rhombohedral Mg3ZnTi2O8 (R-3m, no. 166); SevenNet-l3i5 (machine-learned potential); cell volume V (hexagonal axes, 42 atoms): 458.3 Å³
cubic MnCoNiGe (F-43m, no. 216); r2SCAN; cell volume V: 193.3 Å³; number of formula units Z: 4; volume per atom: 12.08 Å³